r2SCAN predicts that CaRu2GeAs [I4mm] has a states at the Fermi level per eV per atom of its element (Ca 3d) of 0.34, a states at the Fermi level per eV per atom of its element (Ru 4d) of 0.79, a states at the Fermi level per eV per atom of its element (Ge 4s) of 0.078, a states at the Fermi level per eV per atom of its element (Ge 4p) of 0.21, a states at the Fermi level per eV per atom of its element (As 4s) of 0.053 and a states at the Fermi level per eV per atom of its element (As 4p) of 0.21. r2SCAN gives K3LiZn2F9 [P-3m1] a states at the Fermi level per eV per atom of its element (Zn 3d) of 0.42 and a states at the Fermi level per eV per atom of its element (F 2p) of 0.21. r2SCAN gives Sc3Ni8Rh [R3m] a states at the Fermi level per eV per atom of its element (Sc 3d) of 0.48, a states at the Fermi level per eV per atom of its element (Ni 3d) of 0.74 and a states at the Fermi level per eV per atom of its element (Rh 4d) of 1.03. r2SCAN+rVV10 predicts that MnTaS4 [Pmn21] has a states at the Fermi level per eV per atom of its element (Mn 3d) of 0.26, a states at the Fermi level per eV per atom of its element (Ta 5d) of 0.95 and a states at the Fermi level per eV per atom of its element (S 3p) of 0.13. r2SCAN gives Sc4GaTeSe2 [P2/m] a states at the Fermi level per eV per atom of its element (Sc 3d) of 0.67, a states at the Fermi level per eV per atom of its element (Ga 4s) of 0.003, a states at the Fermi level per eV per atom of its element (Ga 4p) of 0.35, a states at the Fermi level per eV per atom of its element (Te 5s) of 0.003, a states at the Fermi level per eV per atom of its element (Te 5p) of 0.066 and a states at the Fermi level per eV per atom of its element (Se 4p) of 0.057. r2SCAN predicts that Sc2InSe4 [Cmcm] has a states at the Fermi level per eV per atom of its element (Sc 3d) of 0.31, a states at the Fermi level per eV per atom of its element (In 5s) of 0.69, a states at the Fermi level per eV per atom of its element (In 5p) of 0.047 and a states at the Fermi level per eV per atom of its element (Se 4p) of 0.14. r2SCAN gives Hf2CuBi [P21/m] a states at the Fermi level per eV per atom of its element (Hf 5d) of 0.95, a states at the Fermi level per eV per atom of its element (Cu 3d) of 0.17, a states at the Fermi level per eV per atom of its element (Bi 6s) of 0.008 and a states at the Fermi level per eV per atom of its element (Bi 6p) of 0.12. r2SCAN gives Mg2Au6Al [P42/mnm] a states at the Fermi level per eV per atom of its element (Au 5d) of 0.051 and a states at the Fermi level per eV per atom of its element (Al 3p) of 0.32. r2SCAN predicts that MgRh2P2 [I4/mmm] has a states at the Fermi level per eV per atom of its element (Rh 4d) of 0.37 and a states at the Fermi level per eV per atom of its element (P 3p) of 0.17. r2SCAN gives Hf2ZnSb3 [P-4m2] a states at the Fermi level per eV per atom of its element (Hf 5d) of 0.80, a states at the Fermi level per eV per atom of its element (Zn 3d) of 0.014, a states at the Fermi level per eV per atom of its element (Sb 5s) of 0.010 and a states at the Fermi level per eV per atom of its element (Sb 5p) of 0.22. r2SCAN predicts that Zr4NiZn [I422] has a states at the Fermi level per eV per atom of its element (Zr 4d) of 1.25, a states at the Fermi level per eV per atom of its element (Ni 3d) of 0.48 and a states at the Fermi level per eV per atom of its element (Zn 3d) of 0.025. r2SCAN gives TiRuRh6 [P4/mmm] a states at the Fermi level per eV per atom of its element (Ti 3d) of 0.47, a states at the Fermi level per eV per atom of its element (Ru 4d) of 1.21 and a states at the Fermi level per eV per atom of its element (Rh 4d) of 0.73. r2SCAN gives Sr5Ca [Amm2] a states at the Fermi level per eV per atom of its element (Sr 4d) of 0.41 and a states at the Fermi level per eV per atom of its element (Ca 3d) of 0.33. r2SCAN predicts that BaLaPt8B2 [P6/mmm] has a states at the Fermi level per eV per atom of its element (Ba 5d) of 0.13, a states at the Fermi level per eV per atom of its element (La 5d) of 0.12, a states at the Fermi level per eV per atom of its element (La 4f) of 0.028, a states at the Fermi level per eV per atom of its element (Pt 5d) of 0.20 and a states at the Fermi level per eV per atom of its element (B 2p) of 0.15. r2SCAN predicts that Pd8Zn2P [P4/mmm] has a states at the Fermi level per eV per atom of its element (Pd 4d) of 0.55, a states at the Fermi level per eV per atom of its element (Zn 3d) of 0.017 and a states at the Fermi level per eV per atom of its element (P 3p) of 0.37. r2SCAN predicts that Zr2Ni3Pt3 [Pmmm] has a states at the Fermi level per eV per atom of its element (Zr 4d) of 0.22, a states at the Fermi level per eV per atom of its element (Ni 3d) of 0.24 and a states at the Fermi level per eV per atom of its element (Pt 5d) of 0.038. r2SCAN gives TiNb2Ir5 [Pbam] a states at the Fermi level per eV per atom of its element (Ti 3d) of 0.93, a states at the Fermi level per eV per atom of its element (Nb 4d) of 0.59 and a states at the Fermi level per eV per atom of its element (Ir 5d) of 0.35. r2SCAN gives Ca8Mg2Ag [C2/m] a states at the Fermi level per eV per atom of its element (Ca 3d) of 0.98 and a states at the Fermi level per eV per atom of its element (Ag 4d) of 0.027. r2SCAN gives Zr4TiNi [P4/mcc] a states at the Fermi level per eV per atom of its element (Zr 4d) of 1.39, a states at the Fermi level per eV per atom of its element (Ti 3d) of 1.17 and a states at the Fermi level per eV per atom of its element (Ni 3d) of 0.69. r2SCAN predicts that Pd5Cu7 [C2/m] has a states at the Fermi level per eV per atom of its element (Pd 4d) of 0.31 and a states at the Fermi level per eV per atom of its element (Cu 3d) of 0.11. r2SCAN gives Ti3Ni4Al2 [P-3m1] a states at the Fermi level per eV per atom of its element (Ti 3d) of 1.03, a states at the Fermi level per eV per atom of its element (Ni 3d) of 0.73 and a states at the Fermi level per eV per atom of its element (Al 3p) of 0.31. r2SCAN predicts that PdCuAu [Cmcm] has a states at the Fermi level per eV per atom of its element (Pd 4d) of 0.27, a states at the Fermi level per eV per atom of its element (Cu 3d) of 0.12 and a states at the Fermi level per eV per atom of its element (Au 5d) of 0.087. r2SCAN gives Fe2MnSn [I4mm] a states at the Fermi level per eV per atom of its element (Fe 3d) of 0.69, a states at the Fermi level per eV per atom of its element (Mn 3d) of 0.45, a states at the Fermi level per eV per atom of its element (Sn 5s) of 0.016 and a states at the Fermi level per eV per atom of its element (Sn 5p) of 0.10. r2SCAN gives Hf6Pt7Al16 [Fm-3m] a states at the Fermi level per eV per atom of its element (Hf 5d) of 0.51, a states at the Fermi level per eV per atom of its element (Pt 5d) of 0.11 and a states at the Fermi level per eV per atom of its element (Al 3p) of 0.19.